Within r²SCAN+rVV10, SrAgTeI [R-3m] is found to have a main component Vzz of the EFG tensor at Te of -0.198 ×10²¹ V/m², a quadrupole asymmetry parameter for tellurium of 0.00, a main component Vzz of the EFG tensor at I of -0.98 ×10²¹ V/m², a quadrupole asymmetry parameter for iodine of 0.00, a size of the I NMR quadrupolar coupling CQ of 16.3 MHz and a highest NQR transition frequency for I of 4.89 MHz.